Simulation summary

- intermetallic RhCuSn4 (I41/amd): r2SCAN mean net atomic charge of Rh from Bader analysis -0.91 e, mean net atomic charge of Cu from Bader analysis -0.38 e, mean net atomic charge of Sn from Bader analysis 0.32 e
- Ba2PtAu (Amm2), at 6 GPa: SevenNet-l3i5 (machine-learned potential) lowest ω_opt(Γ) (< 0 if imaginary) 51.03 cm-1
- AsNdSe (Pnma): r²SCAN+rVV10 ρ 6.84 g/cm^3, decomposition energy ΔEd (compound minus competing phases) -85 meV/atom, density of states at the Fermi level 0.00 per eV per atom
- CeCrOSe2 (C2/m): r2SCAN ρ 6.49 g/cm^3
- FeNF2 (C2/m): r²SCAN+U+rVV10 magnetization M 1.00 μ_B/atom
- gadolinium niobate (110)/CaSnF6 (01-12) junction: r²SCAN+rVV10 separation work 0.80 J/m2, minimum atom–atom distance between film and substrate 2.31 Å, interface dipole potential -1.48 eV
- Nb3VMo2Al2 (C2): PET-OMAD-S (machine-learned potential) Hill shear modulus 72.87 GPa, VRH Young's modulus 190.8 GPa, highest Gamma-point phonon wavenumber of the calculated cell 326.3 cm-1, formation energy referenced to the Ama2 phases of V2MoAl and Nb2MoAl 12.40 meV/atom, Poisson's ratio νH in the Hill approximation 0.309, speed of sound (longitudinal, polycrystalline) 5.888 km s⁻¹
- Mn2TiO6 (P42/mnm): r2SCAN magnetization M 0.00 μ_B/atom
- Cs2O2 (Immm): r²SCAN and r²SCAN+rVV10 frequency of the highest polar LO mode 287 cm-1
- intermetallic La7Pt5 (C2/m): r2SCAN G-modulus 14.8 GPa, E 40.8 GPa, Poisson's ratio 0.38, ρ 9.07 g/cm^3, incompressibility K 57.3 GPa, universal anisotropic index 2.3
- intermetallic Hf2ZrRh3 (P-3m1): r2SCAN CIELAB lightness L* 75, a* value 5, yellowness (b*) 14, CIELAB chroma C* 15
- scandium telluride ScTe4 (P4/mcc): r²SCAN+rVV10 enthalpy of formation -0.65 eV atom⁻¹